Computed values

Compound, Space group, Case, Functional, Result
KSi2P3, No. 15, Sc-for-Si substitution (Sc_Si), "the study of a defect (r2SCAN, against HSE06's band edges)", ΔHf of the defect at EF = E_VBM + Eg/2 in its most favorable growth limit 2.32 eV
gallium aluminum phosphide Ga7AlP8, No. 216, Be-for-Ga substitution (Be_Ga), "the study of a defect (r2SCAN, against HSE06's band edges)", ΔHf of the defect at EF = E_VBM + Eg/2 in its most favorable growth limit -0.09 eV
zinc hafnium nitride ZnHfN2, No. 156, O interstitial (O_i), "the study of a defect (r2SCAN, against HSE06's band edges)", "ΔHf of the defect at EF = E_VBM + Eg/2 in its most favorable growth limit 3.59 eV; ΔEf of the interstitial (EF at mid-gap, μ of the pure element) -0.35 eV"
strontium palladium arsenide Sr3PdAs2, No. 62, N interstitial (N_i), "the study of a defect (r2SCAN+rVV10, against HSE06's band edges)", "ΔHf of the defect at EF = E_VBM + Eg/2 in its most favorable growth limit 1.09 eV; ΔEf of the interstitial (EF at mid-gap, μ of the pure element) 0.06 eV"
Zn2SiO4 phase IV, -, Rh-for-Si substitution (Rh_Si), "the study of a defect (r2SCAN, against HSE06's band edges)", ΔHf of the defect at EF = E_VBM + Eg/2 in its most favorable growth limit 3.22 eV
orthorhombic Y2Mo3O12, No. 60, H interstitial (H_i), "the study of a defect (r2SCAN, against HSE06's band edges)", ΔHf of the defect at EF = E_VBM + Eg/2 in its most favorable growth limit 0.35 eV
copper niobium oxide Cu2Nb8O21, No. 12, Ni interstitial (Ni_i), "the study of a defect (r2SCAN, against HSE06's band edges)", "ΔHf of the defect at EF = E_VBM + Eg/2 in its most favorable growth limit 2.50 eV; ΔEf of the interstitial (EF at mid-gap, μ of the pure element) 1.30 eV"
calcium magnesium oxide CaMg4O5, No. 12, Cu interstitial (Cu_i), "the study of a defect (r2SCAN, against HSE06's band edges)", ΔHf of the defect at EF = E_VBM + Eg/2 in its most favorable growth limit 5.05 eV; E_f(Cu_i) at EF = E_VBM + Eg/2 with μ_Cu at its elemental value 5.05 eV
cadmium zinc telluride CdZnTe2, No. 122, Pb-for-Te substitution (Pb_Te), "the study of a defect (r2SCAN+rVV10, against HSE06's band edges)", ΔHf of the defect at EF = E_VBM + Eg/2 in its most favorable growth limit 2.13 eV
hafnium titanium oxide HfTiO4, No. 2, Sc interstitial (Sc_i), "the study of a defect (r2SCAN, against HSE06's band edges)", "ΔHf of the defect at EF = E_VBM + Eg/2 in its most favorable growth limit 0.10 eV; ΔEf of the interstitial (EF at mid-gap, μ of the pure element) -3.57 eV"
AsS, No. 60, Li interstitial (Li_i), "the study of a defect (r2SCAN+rVV10, against HSE06's band edges)", "ΔHf of the defect at EF = E_VBM + Eg/2 in its most favorable growth limit 1.06 eV; ΔEf of the interstitial (EF at mid-gap, μ of the pure element) -1.20 eV"
AgBO2, Cc, Ni on B's site, "the study of a defect (r2SCAN, against HSE06's band edges)", "ΔHf of the defect at EF = E_VBM + Eg/2 in its most favorable growth limit 1.24 eV; E_form (lowest-energy defect site, midgap EF, growth conditions favouring the defect) 1.24 eV"